Simulation summary

crystal & space group & system & theory & remark & result \\
\hline
uranium technetium sulfide (UTcS$_3$) & #62 & - & r2SCAN & - & resistivity–mean free path product along the worst axis 71.4 ×10⁻¹⁶ Ω m²; current spin polarization 100 % \\
intermetallic TiRu$_6$Al & #25 & - & LDA & doubtful: it includes the strain energy of another functional's geometry & formation energy -0.17 eV/atom \\
intermetallic Mg$_4$NiRh & #97 & - & r2SCAN+rVV10 & - & formation energy -0.23 eV/atom \\
intermetallic Zr$_4$RuCu & #65 & -0.5% biaxial strain parallel to (100) & r2SCAN & - & average DOS within approximately ±0.2 eV of the Fermi level 0.589 states/eV per atom; strain energy 0.625 meV per atom; direction-averaged in-plane stress σ$_{ip}$ (positive for tension) -0.973 GPa \\
intermetallic TiAg$_2$ & #191 & - & PBEsol+DMFT & - & maximum dynamically screened moment of a d shell in the paramagnetic state 0.361 Bohr magnetons; max. instantaneous d moment 1.732 Bohr magnetons; effective mass enhancement 1.296 \\
intermetallic Sc$_4$RhAgAu$_2$ & #166 & - & r2SCAN & - & shear modulus of elasticity 31.6 GPa; Young's modulus (Y) 86.9 GPa; lateral contraction ratio ν 0.37; calculated density 8.67 g/cc; modulus of hydrostatic compression 115 GPa; universal anisotropy index A^U 0.49 \\
HfRuRhGa & F-43m & - & r2SCAN & - & orbital-resolved DOS at E$_F$ for Hf 5d (eV⁻¹ per Hf atom) 0.051; orbital-resolved DOS at E$_F$ for Ru 4d (eV⁻¹ per Ru atom) 0.14; orbital-resolved DOS at E$_F$ for Rh 4d (eV⁻¹ per Rh atom) 0.095; orbital-resolved DOS at E$_F$ for Ga 4s (eV⁻¹ per Ga atom) 0.00; orbital-resolved DOS at E$_F$ for Ga 4p (eV⁻¹ per Ga atom) 0.024 \\
potassium magnesium gold selenide (KMgAuSe$_2$) & #13 & - & optB88-vdW & doubtful & hole effective mass m$_h$* harmonically averaged over directions 0.894 mₑ \\
TlMn(PO4)2 & R-3 & - & r2SCAN & - & mean Mn spin magnetic moment including the spin polarization it induces 2.64 Bohr magnetons \\
film of yttrium antimonide on β-Ga$_2$O$_3$(100) & - & - & r2SCAN with HSE06 band edges & this method failed its lab check & electron injection barrier 0.29 eV; hole injection barrier 3.90 eV \\
potassium silver barium chloride (KAgBaCl$_4$) & #11 & - & r2SCAN+rVV10 & - & nearest-neighbour bond length d(Ag–Cl) 2.46 Å; nearest-neighbour bond length d(Ba–Cl) 3.06 Å; nearest-neighbour bond length d(K–Cl) 3.08 Å \\
intermetallic Ti$_2$Rh$_3$ & #139 & - & r2SCAN & - & reflectance at 450 nm 53 %; reflectance at 550 nm 51 %; reflectance at 633 nm 48 %; reflectance at 650 nm 48 % \\